formula	symmetry	theory	result
YZrNi4	F-43m	r2SCAN	electric field gradient Vzz at Y 0.00 ×10²¹ V/m²; electric field gradient Vzz at Zr 0.00 ×10²¹ V/m²; electric field gradient Vzz at Ni -3.03 ×10²¹ V/m²; ηQ(Ni) 0.00; unsigned quadrupole coupling constant (QCC) of Ni 11.9 MHz; highest ν_NQR(Ni) 5.94 MHz
Mg6Pt5Ag	P2/m	r2SCAN	electric field gradient Vzz at Ag 7.95 ×10²¹ V/m²; ηQ(Ag) 0.48
RbHS2O7	P2_1/c, no. 14	r2SCAN	electric field gradient Vzz at Rb -2.24 ×10²¹ V/m²; ηQ(Rb) 0.28; unsigned quadrupole coupling constant (QCC) of Rb 7.23 MHz; highest ν_NQR(Rb) 3.66 MHz; electric field gradient Vzz at H 2.23 ×10²¹ V/m²; ηQ(H) 0.18
MoPt2GeSi2	Pmc2_1, no. 26	r2SCAN	electric field gradient Vzz at Mo -3.24 ×10²¹ V/m²; ηQ(Mo) 0.48; unsigned quadrupole coupling constant (QCC) of Mo 1.73 MHz; highest ν_NQR(Mo) 0.497 MHz; electric field gradient Vzz at Ge -7.70 ×10²¹ V/m²; ηQ(Ge) 0.52